Simulation summary

formula & space group & method & shear modulus [GPa] & Young's modulus [GPa] & Poisson ratio & density [g/cm³] & hydrostatic bulk modulus [GPa] & universal anisotropy index \\
\hline
SrCa2SiO & P4/mmm & r²SCAN & 49.7 & 117 & 0.18 & 3.15 & 60.7 & 0.11 \\